RuRh$_{3}$ (Cmmm, No. 65) / PBEsol / bulk modulus K 309 GPa
SrMg$_{2}$Sb$_{2}$(10$\bar{1}$1) with a Bi$_{2}$Al$_{4}$O$_{9}$(010) overlayer / r2SCAN+rVV10 with HSE06 band edges / VBO (Bi$_{2}$Al$_{4}$O$_{9}$ − SrMg$_{2}$Sb$_{2}$) -3.49 eV / CBO (Bi$_{2}$Al$_{4}$O$_{9}$ − SrMg$_{2}$Sb$_{2}$) -0.92 eV
Ag2HfO5Rh (C2/m, #12) / r2SCAN / calculated direct band gap 0.31 eV
La2ScInO6 (P21/c), at 600 K / r2SCAN / ω at 50% κ$_{ph}$ accumulation (100 nm grains) 58 1/cm / ω at 90% κ$_{ph}$ accumulation (100 nm grains) 182 1/cm
Mg$_{2}$Pd$_{3}$Sb$_{2}$ (R3m, No. 160) / r2SCAN / DOS at the Fermi level (SOC included) 0.39 per eV per atom
Cr$_{5}$Te$_{6}$Se$_{2}$ (C2/m, No. 12) / HISS / largest single-site spin moment (m$_{max}$) 3.508 μB
MnPt$_{6}$Cu (Fm$\bar{3}$m, No. 225) / r2SCAN / electronic density of states at the Fermi level N(E$_{F}$) 0.83 per eV per atom
Ca2NiGa3 (P63/mmc) / r2SCAN / resistivity–mean free path product along the worst axis 23.9 ×10⁻¹⁶ Ω m²
BaMn$_{2}$Ru$_{4}$O$_{11}$ (C2/c, No. 15) / r2SCAN+U / number of electrons in occupied 5p states per Ba atom 5.9 / barium 5p band centre (filled states only, Fermi level at zero) -12.48 eV / number of electrons in occupied 3d states per Mn atom 5.0 / manganese 3d band centre (filled states only, Fermi level at zero) -3.91 eV / number of electrons in occupied 4d states per Ru atom 6.0 / ruthenium 4d band centre (filled states only, Fermi level at zero) -3.47 eV
SrNiIrB2 (I-4m2) / r2SCAN / rigidity modulus 71.3 GPa / E-modulus 174 GPa / lateral contraction ratio ν 0.22 / crystallographic density D$_{x}$ 8.02 g cm⁻³ / hydrostatic bulk modulus 98.2 GPa / universal anisotropy factor A$_{U}$ 0.86
Sc2NbCo5B2 (P4/mbm) / r2SCAN / Nb quadrupolar coupling magnitude 7.16 MHz / frequency of the uppermost Nb NQR line 1.19 MHz / main component V$_{zz}$ of the EFG tensor at B -0.15 ×10²¹ V/m² / η of the EFG at B 0.53 / B quadrupolar coupling magnitude 0.144 MHz / frequency of the uppermost B NQR line 0.075 MHz
V$_{2}$Co$_{2}$Au (P4/mbm, No. 127) / r2SCAN / magnetization M 0.00 Bohr magnetons per atom
WMo$_{2}$Se$_{6}$ (P3m1, No. 156), hole carriers / r2SCAN with spin–orbit coupling (remark: The undoped crystal's own electrons and holes change the coefficient by 10 μV/K or more up to 10¹⁸ per cm³ at 900 K, and the second set's often at heavier doping and lower temperature too. Those values hang on the gap, and on giving electrons and holes the same relaxation time. r2SCAN usually makes a gap too narrow. HSE06 gives these bands a gap of 1.30 eV) / Seebeck coefficient at 300 K and a carrier concentration of 1e+18 cm⁻³ 482 μV K⁻¹ / Seebeck coefficient at 300 K and a carrier concentration of 1e+19 cm⁻³ 288 μV K⁻¹ / Seebeck coefficient at 300 K and a carrier concentration of 1e+20 cm⁻³ 118 μV K⁻¹ / Seebeck coefficient at 300 K and a carrier concentration of 1e+21 cm⁻³ 35 μV K⁻¹
NpPu2Cl8 (C2/m) / r2SCAN+rVV10 / E$_{coh}$ 4.39 eV atom⁻¹ / crystallographic density D$_{x}$ 6.00 g cm⁻³
K$_{3}$TlFe$_{2}$Cl$_{9}$ (Cm, No. 8) / r2SCAN+U+rVV10 / electron band mass 3.40 m₀
MnV(PO$_{4}$)$_{2}$ (P1, No. 1) / r2SCAN+U / density-of-states mass of conduction electrons 16 m₀ / CB effective density of states at 300 K 1.5e+21 cm⁻³ / energy of the next same-spin conduction band above the lowest conduction band 0.03 eV / m$_{h}$* (DOS) 15 m₀ / N$_{V}$ (300 K) 1.5e+21 cm⁻³ / separation of the two highest valence bands in the VBM spin channel 0.20 eV
KGaBr6 (P1), -3% uniaxial strain along [001], other dimensions held / HSE06 / calculated E$_{g}$ (direct) 3.417 eV
CaSc2S4 (Cmcm) / r2SCAN / formation energy -2.27 eV atom⁻¹
KFeSe2 (C2/c) / TASK / magnetization M 0.00 Bohr magnetons per atom
BaPd$_{5}$Si$_{2}$ (Immm, No. 71) / r2SCAN / crystallographic density D$_{x}$ 8.34 g cm⁻³ / E$_{hull}$ (compound itself excluded from the hull) 4 meV/atom / E$_{coh}$ 4.68 eV atom⁻¹ / total density of states (TDOS) at E$_{F}$ 0.42 per eV per atom
AuK3Te (Pnma, #62), (001) surface plane / r2SCAN / specific surface energy 0.19 J/m²
Cs$_{3}$AlTe$_{3}$ (1 0 0) surface (P2$_{1}$/c, No. 14), top layer Cs, then CsTe, from the bulk band edges / r2SCAN+rVV10 / surface ionization energy 3.76 eV
Tm5Si3C (P63/mcm) / r2SCAN / Im ε$_{inter}$ at ħω = 0.5 eV 29 / Im ε$_{inter}$ at ħω = 0.75 eV 17 / Im ε$_{inter}$ at ħω = 1 eV 23 / Im ε$_{inter}$ at ħω = 1.25 eV 29 / Im ε$_{inter}$ at ħω = 1.5 eV 17 / Im ε$_{inter}$ at ħω = 2 eV 14
antiperovskite Lu$_{3}$AlC / r2SCAN / crystallographic density D$_{x}$ 8.856 g cm⁻³ / mean nearest-neighbor separation 2.560 Å / lattice parameter along the a axis 4.729 Å / avg. distance from C to its 6 NNs 2.364 Å